Simulation summary

MnCrSi2(001) surface (#4) by r2SCAN → surface energy 1.97 J/m²
sodalite-type Mg4P6N12S(110) surface, top layer half a plane of P, then 2 N by r2SCAN → surface energy 2.59 J/m²